First-principles data

r2SCAN+rVV10 gives the (10$\bar{1}$0) facet of PtBaSb [P$\bar{6}$m2, no. 187] (top layer half a layer of Ba, then Pt) a work function Φ of 2.27 eV.

DFT-r2SCAN gives the (150) facet of PdY [Cmcm, no. 63] a work function Φ of 3.14 eV.